DFT results

At the PBEsol level, monoclinic cupric metaphosphate (CuP₂O₆) (C2/c, #15) (remark: the magnetic order is undecided) shows a net magnetic moment of 1.00 μB per formula unit. According to r2SCAN, ErSc2Ga4 (I4/mmm) (remark: another spin order may be lower) has a net magnetic moment of 2.68 μB per formula unit. According to r2SCAN, Sr4Be2Al6O3(BO3)8 (R32) has a net magnetic moment of 0.00 μB per formula unit. According to PBE, monoclinic LaBiCu₂S₄ (Pc, #7) has a net magnetic moment of 0.00 μB per formula unit.